Task: estimate the PET-OMat-S (machine-learned potential) result for OsPt6Ni [No. 123].
Answer: volume of the conventional unit cell 119.0 Å³ and number of formula units Z 1

Task: estimate the r2SCAN result for Cs2WO2F4 [No. 12].
Answer: volume of the conventional unit cell (18 atoms) 344.3 Å³

Q: What does SevenNet-l3i5 (machine-learned potential) give for Mn3Fe3Co2Ni2 [No. 99]?
A: The unit cell volume (Z = 1) is 109.5 Å³.

Task: estimate the r2SCAN+U result for Zn3V9O16 [No. 5].
Answer: volume of the conventional unit cell (56 atoms) 597.5 Å³

Q: What does PBE give for Al2NP [No. 156]?
A: The unit cell volume is 60.99 Å³ and the number of formula units Z is 1.

Task: estimate the PET-MAD-S 1.6 (machine-learned potential) result for Hf4RhPd [Cmmm].
Answer: cell volume 227.3 Å³ and number of atoms in the cell 12

Task: estimate the r2SCAN+D3(BJ)-ATM result for aluminum monoxide [No. 71].
Answer: cell volume 99.30 Å³, number of formula units Z 4 and volume per atom 12.41 Å³

Q: What does r2SCAN+U give for TlCrV3O8 [No. 8]?
A: The unit cell volume (Z = 2) is 293.5 Å³ and the volume per atom is 11.29 Å³.

Q: What does MACE-MPA-0 (machine-learned potential) give for LaHfNbO6 [No. 149]?
A: The cell volume V is 131.7 Å³ and the number of atoms in the cell is 9.

Task: estimate the r2SCAN result for Na2ZnH4 [No. 122].
Answer: unit cell volume (Z = 4) 395.4 Å³

Q: What does rev-vdW-DF2 give for SbAs [Imm2]?
A: The unit cell volume (Z = 2) is 104.1 Å³.

Task: estimate the r2SCAN result for V6InGa [Pm-3].
Answer: cell volume V 119.9 Å³, number of formula units Z 1 and volume per atom 14.99 Å³

Q: What does r2SCAN give for Fe2OsAl2 [I4/mmm]?
A: The cell volume V is 130.1 Å³ and the number of atoms in the cell is 10.

Q: What does r2SCAN give for CeCrN2 [No. 62]?
A: The unit cell volume (Z = 4) is 195.0 Å³ and the volume per atom is 12.19 Å³.

Q: What does r2SCAN+rVV10 give for ZrTeS [No. 198]?
A: The unit cell volume (12 atoms) is 304.7 Å³.

Q: What does PBEsol give for Cr2WVN4 [P3m1]?
A: The unit cell volume is 137.7 Å³, the number of formula units Z is 2 and the volume per atom is 8.608 Å³.